First-principles data

lanthanum scandium molybdenum oxide LaScMoO6 (P312, No. 149) | r²SCAN | field gradient Vzz (La) -3.73 ×10²¹ V/m² | field gradient's asymmetry (La) 0.00 | quadrupole coupling size (La) 18.6 MHz | highest NQR line (La) 3.98 MHz | field gradient Vzz (Sc) 1.08 ×10²¹ V/m² | field gradient's asymmetry (Sc) 0.00
Y-Zr compound YZr2 (Cmcm, No. 63) | r²SCAN | field gradient Vzz (Y) 6.18 ×10²¹ V/m² | field gradient's asymmetry (Y) 0.64
LaAgTeSe (P21/c, No. 14) | r²SCAN+rVV10 | field gradient Vzz (Te) 20.3 ×10²¹ V/m² | field gradient's asymmetry (Te) 0.72 | field gradient Vzz (Se) 7.35 ×10²¹ V/m² | field gradient's asymmetry (Se) 0.53
Zr-Ag-In compound Zr4AgIn5 (P4/mmm, No. 123) | r²SCAN | field gradient Vzz (Ag) 0.88 ×10²¹ V/m² | field gradient's asymmetry (Ag) 0.00
Ca3LaAl8 (P3m1) | r²SCAN | field gradient Vzz (La) 1.43 ×10²¹ V/m² | field gradient's asymmetry (La) 0.00 | quadrupole coupling size (La) 7.12 MHz | highest NQR line (La) 1.52 MHz
Ba-Au-Bi compound BaAu6Bi2 (Immm, No. 71) | r²SCAN+rVV10 | field gradient Vzz (Ba) -6.73 ×10²¹ V/m² | field gradient's asymmetry (Ba) 0.66 | quadrupole coupling size (Ba) 38.4 MHz | highest NQR line (Ba) 20.5 MHz | field gradient Vzz (Bi) 42.0 ×10²¹ V/m² | field gradient's asymmetry (Bi) 0.50
Mg8AgSn2 (C2/m) | r²SCAN | field gradient Vzz (Ag) -2.13 ×10²¹ V/m² | field gradient's asymmetry (Ag) 0.06 | field gradient Vzz (Sn) 2.28 ×10²¹ V/m² | field gradient's asymmetry (Sn) 0.47
Co2Ti3V(PO4)6 (P1) | r²SCAN+U | field gradient Vzz (V) -6.98 ×10²¹ V/m² | field gradient's asymmetry (V) 0.97 | quadrupole coupling size (V) 8.78 MHz | highest NQR line (V) 1.69 MHz
Sr-Pt-Ag compound Sr2Pt2Ag (Immm, No. 71) | r²SCAN | field gradient Vzz (Sr) -5.49 ×10²¹ V/m² | field gradient's asymmetry (Sr) 0.99 | quadrupole coupling size (Sr) 40.5 MHz | highest NQR line (Sr) 6.17 MHz | field gradient Vzz (Ag) 13.5 ×10²¹ V/m² | field gradient's asymmetry (Ag) 0.96
Ca5C4S (Cm, No. 8) | r²SCAN | field gradient Vzz (S) -1.31 ×10²¹ V/m² | field gradient's asymmetry (S) 0.76 | quadrupole coupling size (S) 2.19 MHz | highest NQR line (S) 1.20 MHz
cesium manganese sulfide Cs2Mn3S4 (Ibam, No. 72) | r²SCAN+rVV10 | field gradient Vzz (Cs) -4.64 ×10²¹ V/m² | field gradient's asymmetry (Cs) 0.58 | quadrupole coupling size (Cs) 0.385 MHz | highest NQR line (Cs) 0.079 MHz | field gradient Vzz (S) -2.55 ×10²¹ V/m² | field gradient's asymmetry (S) 0.43
Ba2TeSe3 (Immm, No. 71) | r²SCAN+rVV10 | field gradient Vzz (Ba) -1.84 ×10²¹ V/m² | field gradient's asymmetry (Ba) 0.70 | quadrupole coupling size (Ba) 10.5 MHz | highest NQR line (Ba) 5.67 MHz | field gradient Vzz (Te) -83.9 ×10²¹ V/m² | field gradient's asymmetry (Te) 0.50
SrCoSeO6 (C2, No. 5) | r²SCAN+U | field gradient Vzz (Sr) -8.48 ×10²¹ V/m² | field gradient's asymmetry (Sr) 0.05 | quadrupole coupling size (Sr) 62.6 MHz | highest NQR line (Sr) 10.4 MHz | field gradient Vzz (Co) -14.4 ×10²¹ V/m² | field gradient's asymmetry (Co) 0.36
protactinium palladium silicide Pa3Pd2Si4 (C2/m, No. 12) | r²SCAN | field gradient Vzz (Pd) 5.93 ×10²¹ V/m² | field gradient's asymmetry (Pd) 0.31 | quadrupole coupling size (Pd) 94.6 MHz | highest NQR line (Pd) 27.9 MHz
Au7Zn2Ga2 (Imm2) | r²SCAN | field gradient Vzz (Ga) 4.96 ×10²¹ V/m² | field gradient's asymmetry (Ga) 0.52 | quadrupole coupling size (Ga) 20.5 MHz | highest NQR line (Ga) 10.7 MHz
Y3MgAg (Cmcm) | r²SCAN | field gradient Vzz (Mg) -0.39 ×10²¹ V/m² | quadrupole coupling size (Mg) 1.89 MHz | highest NQR line (Mg) 0.566 MHz
potassium gold oxide K7Au3O2 (I4/mmm, No. 139) | r²SCAN | field gradient Vzz (O) 0.62 ×10²¹ V/m² | field gradient's asymmetry (O) 0.00 | quadrupole coupling size (O) 0.381 MHz | highest NQR line (O) 0.114 MHz
La-Mg-Zn compound La2MgZn3 (P-3m1, No. 164) | r²SCAN | field gradient Vzz (Mg) 0.33 ×10²¹ V/m² | field gradient's asymmetry (Mg) 0.00 | quadrupole coupling size (Mg) 1.60 MHz | highest NQR line (Mg) 0.481 MHz
Ba-Sc-Bi compound Ba2ScBi2 (Ibam, No. 72) | r²SCAN+rVV10 | field gradient Vzz (Ba) 2.66 ×10²¹ V/m² | field gradient's asymmetry (Ba) 0.63 | quadrupole coupling size (Ba) 15.2 MHz | highest NQR line (Ba) 8.08 MHz | field gradient Vzz (Sc) -2.73 ×10²¹ V/m² | field gradient's asymmetry (Sc) 0.30
Mg-Pd-Zn compound Mg2Pd5Zn5 (C2/m, No. 12) | r²SCAN | field gradient Vzz (Mg) 0.64 ×10²¹ V/m² | field gradient's asymmetry (Mg) 0.06 | quadrupole coupling size (Mg) 3.07 MHz | highest NQR line (Mg) 0.920 MHz
La-Co-Al compound LaCo4Al (Cmmm, No. 65) | r²SCAN | field gradient Vzz (La) 11.1 ×10²¹ V/m² | field gradient's asymmetry (La) 0.97 | quadrupole coupling size (La) 55.1 MHz | highest NQR line (La) 10.6 MHz | field gradient Vzz (Al) -1.94 ×10²¹ V/m² | field gradient's asymmetry (Al) 0.56
tantalum nickel phosphide Ta4NiP (P4/mcc, No. 124) | r²SCAN | field gradient Vzz (Ta) 12.1 ×10²¹ V/m² | field gradient's asymmetry (Ta) 0.37 | quadrupole coupling size (Ta) 931 MHz | highest NQR line (Ta) 197 MHz | field gradient Vzz (Ni) 4.19 ×10²¹ V/m² | field gradient's asymmetry (Ni) 0.00
bismuth magnesium scandium oxide BiMgSc2O6 (R3, No. 146) | r²SCAN | field gradient Vzz (Bi) 6.47 ×10²¹ V/m² | field gradient's asymmetry (Bi) 0.00 | quadrupole coupling size (Bi) 66.0 MHz | highest NQR line (Bi) 11.0 MHz | field gradient Vzz (Mg) 0.47 ×10²¹ V/m² | field gradient's asymmetry (Mg) 0.00
Ti-Ta-Sn compound Ti3TaSn2 (Cmmm, No. 65) | r²SCAN | field gradient Vzz (Ta) -9.17 ×10²¹ V/m² | field gradient's asymmetry (Ta) 0.80 | quadrupole coupling size (Ta) 703 MHz | highest NQR line (Ta) 140 MHz | field gradient Vzz (Sn) 3.49 ×10²¹ V/m² | field gradient's asymmetry (Sn) 0.79